Computed values

| compound | space group | method | remark | result |
|---|---|---|---|---|
| Ba5OSe4 | No. 79 | r2SCAN+rVV10 and r2SCAN | signs depend on the cell's orientation | piezoelectric constant e14 -0.06 C/m2; piezoelectric constant e15 0.14 C/m2; piezoelectric constant e31 -0.05 C/m2; piezoelectric constant e33 0.39 C/m2 |
| BGGSe | No. 1 | r2SCAN+rVV10 and r2SCAN | signs depend on the cell's orientation | piezoelectric constant e21 -0.01 C/m2; piezoelectric constant e22 -0.31 C/m2; piezoelectric constant e23 -0.14 C/m2; piezoelectric constant e24 -0.09 C/m2; piezoelectric constant e25 -0.19 C/m2; piezoelectric constant e26 -0.11 C/m2 |
| CrCo3Se4 | No. 215 | r2SCAN+U and HSE06 | signs depend on the cell's orientation | piezoelectric constant e31 0.01 C/m2; piezoelectric constant e32 0.12 C/m2; piezoelectric constant e33 0.12 C/m2; piezoelectric constant e35 0.23 C/m2 |
| Mo2CaO7 | No. 4 | r2SCAN | signs depend on the cell's orientation | piezoelectric constant e34 0.08 C/m2; piezoelectric constant e36 0.02 C/m2 |
| NbCu3Se3S | No. 160 | r2SCAN | signs depend on the cell's orientation | piezoelectric constant e15 0.07 C/m2; piezoelectric constant e22 0.08 C/m2; piezoelectric constant e31 0.06 C/m2; piezoelectric constant e33 -0.16 C/m2 |
| SnRhMnO6 | No. 102 | PBEsol+U | signs depend on the cell's orientation | piezoelectric constant e15 0.05 C/m2; piezoelectric constant e31 0.08 C/m2; piezoelectric constant e33 -0.01 C/m2 |
| HfZnSr2S5 | No. 36 | r2SCAN | signs depend on the cell's orientation | piezoelectric constant e15 0.10 C/m2; piezoelectric constant e24 -0.06 C/m2; piezoelectric constant e31 0.15 C/m2; piezoelectric constant e32 0.23 C/m2; piezoelectric constant e33 0.53 C/m2 |
| Sn2PdFeTa2 | No. 122 | r2SCAN | signs depend on the cell's orientation | piezoelectric constant e14 1.07 C/m2; piezoelectric constant e36 1.39 C/m2 |